{"compound": "MgIrIn2", "space_group": "Cmcm", "method": "r2SCAN meta-GGA", "plasma frequency [eV]": 4.84, "rms Fermi velocity [×10⁵ m/s]": 7.11, "resistivity times mean free path [×10⁻¹⁶ Ω m²]": 15.7, "lowest plasma frequency [eV]": 2.92, "highest plasma frequency [eV]": 6.11, "resistivity times mean free path along best axis [×10⁻¹⁶ Ω m²]": 10.0}
{"compound": "hexagonal Rh₆CaSiAs₃", "space_group": "#187", "method": "r2SCAN meta-GGA", "plasma frequency [eV]": 3.20, "rms Fermi velocity [×10⁵ m/s]": 3.61, "resistivity times mean free path [×10⁻¹⁶ Ω m²]": 18.2, "lowest plasma frequency [eV]": 2.91, "highest plasma frequency [eV]": 3.34, "resistivity times mean free path along best axis [×10⁻¹⁶ Ω m²]": 16.9}
{"compound": "rhombohedral Sn₂Nb₃Ti₃", "space_group": "#155", "method": "r2SCAN meta-GGA", "plasma frequency [eV]": 3.05, "rms Fermi velocity [×10⁵ m/s]": 2.31, "resistivity times mean free path [×10⁻¹⁶ Ω m²]": 13.2, "lowest plasma frequency [eV]": 3.00, "highest plasma frequency [eV]": 3.16, "resistivity times mean free path along best axis [×10⁻¹⁶ Ω m²]": 12.1}
{"compound": "tetragonal Pd₃Co", "space_group": "#123", "method": "r2SCAN meta-GGA", "plasma frequency [eV]": 6.53, "rms Fermi velocity [×10⁵ m/s]": 5.00, "resistivity times mean free path [×10⁻¹⁶ Ω m²]": 6.94, "lowest plasma frequency [eV]": 5.46, "highest plasma frequency [eV]": 7.00, "resistivity times mean free path along best axis [×10⁻¹⁶ Ω m²]": 5.69}
{"compound": "orthorhombic VPdTe₂", "space_group": "#53", "method": "r2SCAN+rVV10", "plasma frequency [eV]": 1.05, "rms Fermi velocity [×10⁵ m/s]": 1.86, "resistivity times mean free path [×10⁻¹⁶ Ω m²]": 90.8, "lowest plasma frequency [eV]": 0.92, "highest plasma frequency [eV]": 1.16, "resistivity times mean free path along best axis [×10⁻¹⁶ Ω m²]": 70.0}
{"compound": "Y3Au2Zn3", "space_group": "Cmcm", "method": "r2SCAN meta-GGA", "plasma frequency [eV]": 3.10, "rms Fermi velocity [×10⁵ m/s]": 3.20, "resistivity times mean free path [×10⁻¹⁶ Ω m²]": 18.2, "lowest plasma frequency [eV]": 2.51, "highest plasma frequency [eV]": 3.93, "resistivity times mean free path along best axis [×10⁻¹⁶ Ω m²]": 12.4}
{"compound": "orthorhombic Pt₂LaGe", "space_group": "#62", "method": "r2SCAN meta-GGA", "plasma frequency [eV]": 2.17, "rms Fermi velocity [×10⁵ m/s]": 3.79, "resistivity times mean free path [×10⁻¹⁶ Ω m²]": 42.6, "lowest plasma frequency [eV]": 1.87, "highest plasma frequency [eV]": 2.51, "resistivity times mean free path along best axis [×10⁻¹⁶ Ω m²]": 32.4}
{"compound": "orthorhombic ZrHf₂C₃", "space_group": "#62", "method": "r2SCAN meta-GGA", "plasma frequency [eV]": 3.33, "rms Fermi velocity [×10⁵ m/s]": 6.65, "resistivity times mean free path [×10⁻¹⁶ Ω m²]": 31.3, "lowest plasma frequency [eV]": 3.29, "highest plasma frequency [eV]": 3.37, "resistivity times mean free path along best axis [×10⁻¹⁶ Ω m²]": 30.9}
{"compound": "brownmillerite Co₂Sr₂O₅", "space_group": "#46", "method": "r2SCAN+U", "plasma frequency [eV]": 1.46, "rms Fermi velocity [×10⁵ m/s]": 1.69, "resistivity times mean free path [×10⁻¹⁶ Ω m²]": 71.2, "lowest plasma frequency [eV]": 0.26, "highest plasma frequency [eV]": 1.82, "resistivity times mean free path along best axis [×10⁻¹⁶ Ω m²]": 44.2}
{"compound": "simple hexagonal tin", "method": "r2SCAN meta-GGA", "plasma frequency [eV]": 10.31, "rms Fermi velocity [×10⁵ m/s]": 15.5, "resistivity times mean free path [×10⁻¹⁶ Ω m²]": 7.33, "lowest plasma frequency [eV]": 10.06, "highest plasma frequency [eV]": 10.44, "resistivity times mean free path along best axis [×10⁻¹⁶ Ω m²]": 7.24}
{"compound": "tetragonal Al₄Pt₃RhLa₂", "space_group": "#115", "method": "r2SCAN meta-GGA", "plasma frequency [eV]": 3.76, "rms Fermi velocity [×10⁵ m/s]": 4.12, "resistivity times mean free path [×10⁻¹⁶ Ω m²]": 15.5, "lowest plasma frequency [eV]": 2.72, "highest plasma frequency [eV]": 4.19, "resistivity times mean free path along best axis [×10⁻¹⁶ Ω m²]": 12.5}
{"compound": "hexagonal CuMg₃Y₃Ge₂", "space_group": "#189", "method": "r2SCAN meta-GGA", "plasma frequency [eV]": 1.36, "rms Fermi velocity [×10⁵ m/s]": 2.92, "resistivity times mean free path [×10⁻¹⁶ Ω m²]": 87.1, "lowest plasma frequency [eV]": 0.98, "highest plasma frequency [eV]": 1.90, "resistivity times mean free path along best axis [×10⁻¹⁶ Ω m²]": 49.4}